First-principles data

hexagonal RbLa2C6O6N6Cl [P6_3/m] / HSE06 / computed direct gap Eg^dir: 6.05 eV / computed band gap with SOC: 5.93 eV
Sn5O6 [P21/c] / HSE06 / computed direct gap Eg^dir: 2.33 eV
orthorhombic C8H6N2O4 [C222_1] / HSE06 / computed direct gap Eg^dir: 3.62 eV / computed band gap with SOC: 3.37 eV
triclinic K2Mg(SO4)2·2H2O [P-1] / HSE06 / computed direct gap Eg^dir: 7.39 eV / computed band gap with SOC: 7.35 eV
tetragonal MgMn5O8 [I-4m2] / HSE06 / computed direct gap Eg^dir: 2.80 eV
tetragonal lanthanum copper oxyselenide [P4/nmm], geometry optimized with r2SCAN / an optimally tuned hybrid with spin-orbit coupling / computed direct gap Eg^dir: 2.99 eV; vs lab value: band gap 2.8 eV (direct)
orthorhombic FeAlTiO5 [Cmc2_1] / r²SCAN+U / computed direct gap Eg^dir: 2.83 eV
orthorhombic Sc3C2F [Immm] / HSE06 / computed direct gap Eg^dir: 0.58 eV / computed band gap with SOC: 0.30 eV / computed direct band gap with SOC: 0.58 eV